Simulation summary

According to r2SCAN+D3(BJ), InGa2AlSb4 in R3m, #160 has a conventional cell volume (hexagonal axes, 24 atoms) of 722.5 Å³ and a volume per atom of 30.10 Å³. According to r2SCAN, CdGeP2 chalcopyrite has a conventional cell volume of 359.5 Å³, a number of formula units Z of 4 and a volume per atom of 22.47 Å³.